Simulation summary

orthorhombic Ga₂BN₂P in No. 44 / PET-OMat-S (machine-learned potential) / volume of the unit cell (12 atoms) 142.4 Å³ / volume per atom 11.87 Å³
tetragonal Co₄Rh in No. 87 / GGA-PBEsol / volume of the unit cell (10 atoms) 111.9 Å³
rhombohedral BaZnC₂O₆ in No. 167 / PBE0 / volume of the unit cell (hexagonal axes) 753.0 Å³ / number of atoms in the cell 60 / volume per atom 12.55 Å³
tetragonal CuCs₂F₄ in No. 139 / r²SCAN / volume of the unit cell 265.2 Å³ / number of atoms in the cell 14
tetragonal Rb₂N₃I in No. 127 / r2SCAN+rVV10 / volume of the unit cell (12 atoms) 306.4 Å³
trigonal SnSi₂ in No. 156 / GFN1-xTB (tight binding) / volume of the unit cell 301.5 Å³ / number of formula units Z 4
tetragonal InAg in No. 129 / GGA-PBEsol / volume of the unit cell 81.45 Å³ / number of atoms in the cell 4
orthorhombic NbPb₂YO₆ in No. 38 / GGA-PBEsol / volume of the unit cell 308.7 Å³ / number of atoms in the cell 20 / volume per atom 15.43 Å³